HfNa2O6Te (space group R-3, no. 148) | MS1 | calculated band gap: 3.33 eV
spinel N4Sn3, S_N center | r²SCAN with HSE06 band edges (remark: further charges may be stable) | transition level below conduction band (+1/0): 0.01 eV
Ti2TeS2 (space group P21/m) | DFT (r2SCAN) | field gradient Vzz (Te): 7.77 ×10²¹ V/m² | field gradient's asymmetry (Te): 0.62
BiInLiNa(001) surface (space group P4/nmm, no. 129) | DFT (r2SCAN) | surface energy: 0.40 J/m²
Hf4Co2NiPd (space group Pmm2), 1 + 1 superlattice | hybrid DFT (HSE06) | calculated band gap: 0.00 eV
aluminum phosphide/Al0.25In0.75P, (001) orientation, at the in-plane lattice constant of GaAs | HSE06 + spin-orbit coupling | electron barrier from the first layer into the second: 0.475 eV | hole barrier from the first layer into the second: -0.359 eV | calculated first layer's gap: 1.89 eV | calculated second layer's gap: 2.00 eV
Cd5S4Te (space group P3m1) | Stillinger-Weber (force field) | lowest optical phonon at the zone centre (negative if imaginary): 23.77 cm⁻¹
Ge4AsP3 (space group I4mm), at 9 GPa | DFT-PBEsol | lowest optical phonon at the zone centre (negative if imaginary): 72.08 cm⁻¹